First-principles data

At the r²SCAN+rVV10 level, Ba4RhI5 (space group C2/m) shows a volume of 45.2 Å³ per atom.